Simulation summary

According to r2SCAN+U, BiCoO(PO4) (P21/c) has a Co quadrupolar coupling magnitude of 96.4 MHz, a highest NQR transition frequency for Co of 20.3 MHz, a zz component of the P electric-field-gradient tensor in its principal axis system of -0.60 ×10²¹ V/m² and an EFG asymmetry parameter η at the P site of 0.44.
At the DFT (r2SCAN) level, Ba2Ru2P2N (C2/m) shows a N quadrupolar coupling magnitude of 0.828 MHz and a highest NQR transition frequency for N of 0.730 MHz.
At the DFT (r2SCAN) level, HfZr2Si2 (P4/mbm) shows a Zr quadrupolar coupling magnitude of 2.10 MHz, a highest NQR transition frequency for Zr of 0.595 MHz, a zz component of the Si electric-field-gradient tensor in its principal axis system of 2.02 ×10²¹ V/m² and an EFG asymmetry parameter η at the Si site of 0.16.
At the r2SCAN+U level, MnCrAsO6 (P42nm) shows a Cr quadrupolar coupling magnitude of 2.43 MHz, a highest NQR transition frequency for Cr of 1.29 MHz, a zz component of the As electric-field-gradient tensor in its principal axis system of 2.87 ×10²¹ V/m², an EFG asymmetry parameter η at the As site of 0.92, an As quadrupolar coupling magnitude of 21.6 MHz and a highest NQR transition frequency for As of 12.2 MHz.
According to r2SCAN+U, SrMn(SeO3)2 (P21/c) has a Mn quadrupolar coupling magnitude of 27.3 MHz and a highest NQR transition frequency for Mn of 8.07 MHz.
At the DFT (r2SCAN) level, Ga4As3N (P-43m) shows an As quadrupolar coupling magnitude of 61.0 MHz, a highest NQR transition frequency for As of 30.5 MHz and a zz component of the N electric-field-gradient tensor in its principal axis system of 0.00 ×10²¹ V/m².
According to DFT (r2SCAN), HfPd2Cu (P4/mmm) has a Pd quadrupolar coupling magnitude of 90.4 MHz, a highest NQR transition frequency for Pd of 27.1 MHz, a zz component of the Cu electric-field-gradient tensor in its principal axis system of 6.63 ×10²¹ V/m², an EFG asymmetry parameter η at the Cu site of 0.00, a Cu quadrupolar coupling magnitude of 35.3 MHz and a highest NQR transition frequency for Cu of 17.6 MHz.
At the DFT (r2SCAN) level, CsAlTiO4 (Imm2) shows a Ti quadrupolar coupling magnitude of 8.13 MHz and a highest NQR transition frequency for Ti of 1.60 MHz.
According to DFT (r2SCAN), Sc2Ru5ZnB2 (P4/mbm) has a Zn quadrupolar coupling magnitude of 1.89 MHz, a highest NQR transition frequency for Zn of 0.568 MHz, a zz component of the B electric-field-gradient tensor in its principal axis system of 0.26 ×10²¹ V/m², an EFG asymmetry parameter η at the B site of 0.24, a B quadrupolar coupling magnitude of 0.259 MHz and a highest NQR transition frequency for B of 0.131 MHz.
According to DFT (r2SCAN), Pa2GeSbH2 (P-3m1) has a Sb quadrupolar coupling magnitude of 0.757 MHz, a highest NQR transition frequency for Sb of 0.227 MHz, a zz component of the H electric-field-gradient tensor in its principal axis system of -0.54 ×10²¹ V/m², an EFG asymmetry parameter η at the H site of 0.00, a H quadrupolar coupling magnitude of 0.037 MHz and a highest NQR transition frequency for H of 0.028 MHz.
According to r2SCAN+rVV10, C8H18ClLiN2O4 (Fdd2) has a N quadrupolar coupling magnitude of 1.69 MHz, a highest NQR transition frequency for N of 1.28 MHz, a zz component of the Cl electric-field-gradient tensor in its principal axis system of -0.83 ×10²¹ V/m², an EFG asymmetry parameter η at the Cl site of 0.50, a Cl quadrupolar coupling magnitude of 1.63 MHz and a highest NQR transition frequency for Cl of 0.850 MHz.
According to DFT (r2SCAN), Sc2TiNi9 (P4/mmm) has a Ti quadrupolar coupling magnitude of 1.89 MHz and a highest NQR transition frequency for Ti of 0.406 MHz.